{"compound": "AlRu2Ta", "space_group": "P4/mmm", "method": "PET-OMat-S (machine-learned potential)", "volume of the conventional unit cell [Å³]": 59.35, "number of atoms in the cell": 4}
{"compound": "TiAg2Rb2Se4", "space_group": "C222", "method": "DFT (r2SCAN)", "volume of the conventional unit cell (Z = 2) [Å³]": 526.9}
{"compound": "RhNb8", "space_group": "Fmmm", "method": "HISS", "volume of the conventional unit cell [Å³]": 619.0, "number of formula units Z": 4}
{"compound": "AlInSe3", "space_group": "R-3", "method": "SevenNet-0 (machine-learned potential)", "volume of the conventional unit cell (hexagonal axes) [Å³]": 716.7, "number of atoms in the cell": 30}